Calculated properties

r2SCAN predicts that Nb 3d core-level photoemission in WC-type niobium mononitride (reference: niobium, in space group 229) has an EB referred to the Fermi level of 203.88 eV, a ΔBE of 1.58 eV, an initial-state BE shift of 1.24 eV and a final-state relaxation component of ΔBE of 0.34 eV.
HSE06 predicts that the B 1s core level of YB6 (Pm-3m) has an EB referred to the Fermi level of 188.02 eV.
r2SCAN predicts that Ta 4f core-level photoemission in Ta5As4 (#87) (reference: tantalum, in space group 229) has an EB referred to the Fermi level of 22.58 eV, a ΔBE of 0.98 eV, an initial-state BE shift of 0.87 eV and a final-state relaxation component of ΔBE of 0.11 eV.
r2SCAN gives the In 3d core level of BiIn2S4 (Imma) (reference: indium, in space group 139) an EB referred to the Fermi level of 444.49 eV, a ΔBE of 0.59 eV, an initial-state BE shift of 0.75 eV and a final-state relaxation component of ΔBE of -0.15 eV.
r2SCAN predicts that the S 2p core level of PdAsS (P213) (reference: 2H-TaS2, in space group 194) has an EB referred to the Fermi level of 161.80 eV, a ΔBE of 0.99 eV, an initial-state BE shift of 1.37 eV and a final-state relaxation component of ΔBE of -0.38 eV.